{"compound": "Cr4TiTe8", "space_group": "P-3m1", "method": "r2SCAN+rVV10", "bulk modulus K [GPa]": 50}
{"compound": "Hf7Te", "space_group": "Fm-3m, no. 225", "method": "DFT-PBEsol", "bulk modulus K [GPa]": 115}
{"compound": "HfZrAu", "space_group": "I4mm", "method": "DFT-r2SCAN", "bulk modulus K [GPa]": 133}
{"compound": "Pd3Pb2Te2", "space_group": "Pmmn, no. 59", "method": "r2SCAN+rVV10", "bulk modulus K [GPa]": 48}
{"compound": "ScCuAg2", "space_group": "I-4m2", "method": "DFT-r2SCAN", "bulk modulus K [GPa]": 105}
{"compound": "Ti4Co4Ge7", "space_group": "I4/mmm, no. 139", "method": "DFT-r2SCAN", "bulk modulus K [GPa]": 172}
{"compound": "ZnAlPS", "space_group": "R3m, no. 160", "method": "DFT-r2SCAN", "bulk modulus K [GPa]": 83}
{"compound": "MgBe2Se3", "space_group": "Cc", "method": "DFT-PBEsol", "bulk modulus K [GPa]": 66}
{"compound": "Y3Cu2B2N3", "space_group": "I4/mmm, no. 139", "method": "DFT-r2SCAN", "bulk modulus K [GPa]": 172}
{"compound": "SrTlO6I", "space_group": "P312, no. 149", "method": "DFT-PBEsol", "bulk modulus K [GPa]": 82}
{"compound": "CuHg2InSe4", "space_group": "Cm, no. 8", "method": "DFT-PBEsol", "bulk modulus K [GPa]": 53}
{"compound": "YSbTe", "space_group": "P4/nmm, no. 129", "method": "r2SCAN+rVV10", "bulk modulus K [GPa]": 67}
{"compound": "CaHfNi2", "space_group": "P4/mmm, no. 123", "method": "optPBE-vdW", "bulk modulus K [GPa]": 80}
{"compound": "KCaTa2O6", "space_group": "Fm-3m, no. 225", "method": "MACE-MPA-0 (machine-learned potential)", "bulk modulus K [GPa]": 182}
{"compound": "MgCoSn2", "space_group": "Cmcm", "method": "DFT-r2SCAN", "bulk modulus K [GPa]": 88}
{"compound": "YCo", "space_group": "Pm-3m, no. 221", "method": "DFT-r2SCAN", "bulk modulus K [GPa]": 73}
{"compound": "HfZrB4", "space_group": "P6/mmm, no. 191", "system": "(1,1) superlattice", "method": "DFT (LDA)", "bulk modulus K [GPa]": 272}
{"compound": "K2Pt(CN)4I2", "space_group": "P21/c", "method": "DFT-r2SCAN", "bulk modulus K [GPa]": 13}
{"compound": "KMgIrH6", "space_group": "P312, no. 149", "method": "DFT-r2SCAN", "bulk modulus K [GPa]": 34}
{"compound": "NiPt5Cu4", "space_group": "P4/mmm, no. 123", "method": "PET-OMat-S (machine-learned potential)", "bulk modulus K [GPa]": 190}
{"compound": "AsS2", "space_group": "P-1, no. 2", "method": "r2SCAN+rVV10", "bulk modulus K [GPa]": 16}
{"compound": "MgAl2Se4", "space_group": "P-42m, no. 111", "method": "r2SCAN+rVV10", "bulk modulus K [GPa]": 46}
{"compound": "CH3NdO7S", "space_group": "P43, no. 78", "method": "r2SCAN+rVV10", "bulk modulus K [GPa]": 46}
{"compound": "HgScAlSe2Te2", "space_group": "C2, no. 5", "method": "MACE-MPA-0+D3(BJ) (machine-learned potential)", "bulk modulus K [GPa]": 28}